Computed values

compound & symmetry & method & result \\
\hline
HfTaN$_2$ & P$\bar{6}$m2 & DFT (PBE) & near-Fermi-level density of states (DOS, window half-width ≈ 0.2 eV) 0.337 states/eV per atom \\
Rb$_3$NiO$_2$(O$_2$)$_2$ & C2 & r2SCAN+U & largest local moment 0.82 Bohr magnetons; net magnetization 0.15 T; energy advantage of parallel spin alignment over the best alternative arrangement 2 meV per magnetic atom \\